DFT results

When P63/mmc Ru(10-10) on Pnma GeSe(100) is calculated with r2SCAN+rVV10 with HSE06 band edges (remark: this method failed a lab check: a barrier's change between two metals on one substrate), the Schottky barrier to the conduction band is 0.355 eV and the Schottky barrier to the valence band is 0.977 eV.

We ran r2SCAN+rVV10 on monolayer PtTe2 on Ag(110) and found that its unrelaxed separation energy per unit area is 0.961 J/m2, its monolayer–substrate separation is 2.50 Å, its work function Φ of the contact is 4.18 eV and its vacuum level shift on adding the 2D layer is 0.314 eV.

When Mo on Te's site in ZnMoTeO6 (P21212) is calculated with DD-RSH-CAM (remark: further charges may be stable), the ε(+2/+1) − Ev is 2.11 eV, the Ec − ε(+2/+1) is 2.91 eV, the ε(+1/0) − Ev is 2.77 eV, the Ec − ε(+1/0) is 2.25 eV, the ε(0/-1) − Ev is 3.53 eV and the Ec − ε(0/-1) is 1.49 eV.

When Mo2N (I41/amd) is calculated with DFT-r2SCAN, the C11 is 562 GPa, the C12 is 160 GPa, the C13 is 255 GPa, the C33 is 422 GPa, the C44 is 45.5 GPa and the C66 is 162 GPa.

We ran DFT-r2SCAN on NiZr2As (P2_1/m) and found that its G-modulus is 82.0 GPa, its Young's modulus of elasticity is 208 GPa, its Poisson's coefficient ν is 0.27, its density is 7.44 g/cc, its bulk modulus −V(∂P/∂V) is 150 GPa and its universal elastic anisotropy (AU) is 0.23.

When CaZnGe (Pnma) is calculated with DFT-HSE06, the calculated bandgap is 0.00 eV.

We ran DFT-r2SCAN on Au2Pd4Ti3 (P-1) and found that its E_f is -0.58 eV per atom.

We ran DFT-HSE06 on CdGd3O (R-3m) (-1% uniaxial strain along [0001]) and found that its electronic DOS in a window of about ±0.4 eV centered on the Fermi energy is 0.480 states/eV per atom and its maximum site-projected spin moment is 7.087 μ_B.

When Na3YC3O9 (Ama2) is calculated with DFT-r2SCAN, the energy above the ground-state hull is 0.0 meV atom⁻¹, the cohesive energy (E_coh) is 5.64 eV per atom and the density is 2.98 g/cc.

When tetragonal PbTiO3(210)/Li3NbO4(100) is calculated with r2SCAN+rVV10, the d_min (film–substrate) is 1.91 Å.

When Co in place of Ti at the interface of C54-TiSi2(111) on Si(001) (1.12×10¹⁴ per cm²) is calculated with DFT-HSE06 (remark: an idealized interface; the same calculation in r2SCAN failed its lab check), the electron Schottky barrier height is 0.65 eV and the Schottky barrier height to p-type material, φBp is 0.50 eV.

When CaGe (Cmcm) is calculated with DFT-r2SCAN, the ε″ (interband, 3 eV) is 14 and the ε″ (interband, 5 eV) is 6.9.

We ran DFT-r2SCAN on Ag2Mg (Cmcm) and found that its E_f is -0.14 eV per atom.

We ran DFT-r2SCAN on MnLa2O2Se2 (P-4m2) and found that its La-site Vzz is 8.28 ×10²¹ V/m², its EFG asymmetry (La) is 0.29, its magnitude of e²qQ/h at the La site is 41.3 MHz, its highest La NQR frequency is 8.76 MHz, its Mn-site Vzz is -0.32 ×10²¹ V/m² and its EFG asymmetry (Mn) is 0.00.

When SnZn2Hf (P4/mmm) is calculated with DFT-r2SCAN, the G-modulus is 60.2 GPa, the Young's modulus of elasticity is 152 GPa, the Poisson's coefficient ν is 0.26, the density is 9.99 g/cc, the bulk modulus −V(∂P/∂V) is 106 GPa and the universal elastic anisotropy (AU) is 0.01.

When C16H30N2O4 (C2) is calculated with r2SCAN+rVV10, the energy above the ground-state hull is 88 meV atom⁻¹, the cohesive energy (E_coh) is 4.44 eV per atom and the density is 1.23 g/cc.

When CdAgCuGeSe2Te2 (P1) (-1% uniaxial strain along [010]) is calculated with DFT-HSE06, the calculated lowest direct band-gap energy E_dir is 0.702 eV.

When LiMnCO7S (P2_1) is calculated with r2SCAN+U, the mean Bader atomic volume of lithium is 3.6 Å³, the mean Bader atomic volume of manganese is 8.4 Å³, the mean Bader atomic volume of carbon is 3.4 Å³, the mean Bader atomic volume of sulfur is 3.5 Å³ and the mean Bader atomic volume of oxygen is 16.6 Å³.

When IrCsS2 (P-3m1) is calculated with DD-r2SCANH, the calculated bandgap is 2.27 eV.

We ran r2SCAN with spin–orbit coupling on Mg2Ba3Sb4 (C2/m) (remark: The undoped crystal's own electrons and holes change the coefficient by 10 μV/K or more up to 10²⁰ per cm³ at 300 K, up to 10²⁰ at 600 K and up to 10²⁰ at 900 K, and the second set's often at heavier doping and lower temperature too. Those values, of which some even have their sign reversed, hang on the overlap, and on giving electrons and holes the same relaxation time. r2SCAN can close a real gap. HSE06 gives these bands no gap) and found that its undoped Seebeck coefficient at 300 K is -15 μV/K, its undoped Seebeck coefficient at 600 K is -21 μV/K and its undoped Seebeck coefficient at 900 K is -28 μV/K.

When Mn2ZnGeO6 (R3) is calculated with r2SCAN+U and HSE06 (remark: signs depend on the cell's orientation), the piezoelectric charge coefficient d11 is 1.5 pC/N, the piezoelectric charge coefficient d14 is -4.6 pC/N, the piezoelectric charge coefficient d15 is -7.7 pC/N, the piezoelectric charge coefficient d22 is -1.7 pC/N, the piezoelectric charge coefficient d31 is -1.1 pC/N and the piezoelectric charge coefficient d33 is -3.5 pC/N.

When NbS (P-6m2) is calculated with optB88-vdW, the minimum optical phonon frequency ω_min at the Γ point (imaginary modes negative) is 341.8 cm-1.

When SnNbHf (P4/nmm) is calculated with DFT-r2SCAN, the L* is 77, the CIELAB a* (+ red, − green) is -1, the CIELAB b* is -1 and the C*ab is 2.

We ran DFT-r2SCAN on ordered Mg0.5Zn2.5Au2 (C2/m) and found that its C46 is -0.9 GPa.

We ran DFT-r2SCAN on the (0001) surface of Fe7Al2 (P-3m1) (ending in Fe over Fe and Fe and, on the other side, ending in Al over Fe) and found that its mean surface energy γ is 2.49 J/m2 and its tensile surface stress averaged over both faces and all in-plane directions is 2.0 N/m.

We ran r2SCAN+rVV10 with HSE06 band edges on 1L ZrNCl on a Re(10-10) electrode (remark: this method failed a lab check: a barrier's change between two contacts, against spectra) and found that its Schottky barrier to the conduction band is 0.094 eV and its Schottky barrier to the valence band is 2.787 eV.

We ran DFT-r2SCAN on MnW4Si2 (P2_1) and found that its E_f is -0.10 eV per atom.

When SnCdPbS3 (P3m1) is calculated with DFT-r2SCAN, the minimum optical phonon frequency ω_min at the Γ point (imaginary modes negative) is 41.03 cm-1.

When Zn2Pt3Mo (P4/mmm) is calculated with DFT-r2SCAN, the E_f is -0.52 eV per atom.

We ran DFT-r2SCAN on ordered Ge0.4375Si0.5625 (Pm) and found that its energy above the ground-state hull is 9 meV atom⁻¹, its cohesive energy (E_coh) is 4.31 eV per atom and its density is 3.73 g/cc.

When ordered Rb0.5Cs0.5ZnP (P-3m1) is calculated with DFT-HSE06, the minimum optical phonon frequency ω_min at the Γ point (imaginary modes negative) is 46.55 cm-1.

When Ta/CdZnTe2(110) is calculated with DFT-r2SCAN, the specific interface energy γi is 0.938 J/m2.